DFT results

Task: estimate the r²SCAN result for ordered Mg0.5Cd0.5O (R3m).
Answer: volume 14 Å³/atom

Task: estimate the r2SCAN+U+rVV10 result for CdI6Mn2 (C2/m).
Answer: volume 39 Å³/atom

Task: estimate the PBEsol + SOC result for Cu2Sn2Sr (C2/m).
Answer: resistivity rise at 300 K 0.35 % per K, resistivity at 77 K 3.5 μΩ cm, resistivity of 8nm wire along best of three axes at 300 K 28 μΩ cm, current weighted mean free path at 300 K 9.3 nm, Drude lifetime at 300 K 12 fs and electronic thermal conductivity by Wiedemann Franz at 300 K 42 W/(m K)

Q: What does BEEF-vdW give for O substituting for P (site 2 of 6) in WMo3P6As2 (Cm) (1 in 18) (remark: doubtful: it includes the strain energy of another functional's geometry)?
A: The substitution energy is 0.3 eV.

Task: estimate the r²SCAN result for AlBiO6Zn2 (R3).
Answer: density 7.096 g/cm³, mean distance to the nearest neighbour 1.960 Å, lattice constant a 5.187 Å, lattice constant c 13.94 Å and mean distance from the Zn site to its 6 nearest neighbours 2.151 Å

Q: What does r²SCAN give for Al3CNb3 (Fd-3m)?
A: The tensile strain at the peak stress is 32 % and the ideal tensile strength along a cube axis is 28.6 GPa.

Task: estimate the TASK result for a (100)-oriented SeTe surface (P2_12_12_1) (9.5 Å thin film).
Answer: surface electron affinity 4.3 eV

Task: estimate the r2SCAN, against HSE06's band edges result for Ca incorporated on the In sublattice in ordered In0.75Ga0.25P (P-43m).
Answer: defect's deepest level, from the nearer band edge 0.14 eV and Ca's acceptor level above the valence-band top 0.14 eV

Q: What does r²SCAN give for ErGaMn (Pnma)?
A: The bulk modulus is 77 GPa.

Q: What does r2SCAN+U give for CaMn2O14P4 (P1)?
A: The electron density of states mass is 1.7 m_e, the effective density of conduction states at 300 K is 5.6e+19 per cm³, the distance to the next conduction band of its spin is 2.68 eV, the distance to the conduction bottom of the other spin is 0.14 eV, the hole mass is 5.9 m_e and the hole density of states mass is 5.0 m_e.

Q: What does HSE give for Al2As2Cs2O7 (Imm2)?
A: The calculated least direct gap is 4.96 eV.

Task: estimate the EAM (force field) result for Ag3Co2Cu3 (Amm2) (under +1.5% shear between [010] and [001]).
Answer: energy relative to the unstrained cell 0.613 meV/atom and shear stress 0.938 GPa